crystal  space group  case  theory  result
Cl12 F12 K5 Li1 Sc6  P2₁  -  r2SCAN  bulk modulus 22 GPa
K2FeF5  P4/mmm  -  r2SCAN+U  energy of formation -2.88 eV/atom
Li2 N2 Tb1  I4/mmm  -  r2SCAN  density 6.46 g/cm³; energy above competing phases 331 meV/atom
LaMnCuGa2  I-4m2  -  r2SCAN  volume 19.4 Å³/atom
Cu4 O9 V2  P1  -  r2SCAN  density 4.55 g/cm³; cohesive energy 4.86 eV/atom
O4 Sn3 Zn1  Pmm2  2D form, 2 monolayers  SevenNet-l3i5+D3(BJ) (machine-learned potential)  cleavage energy 0.41 J/m2
La2 Mg1 O6 V1  R3̄  -  r2SCAN+U  largest atomic moment 0.79 μB; magnetisation 0.10 T; lead of parallel spins over the best other order 3 meV per magnetic atom
ordered Hf₀.₅Ti₀.₅O₂  Cm  Pd_{Ti} (6-fold site), site fraction 1/8  MACE-MPA-0+D3(BJ) (machine-learned potential)  substitution energy 9.09 eV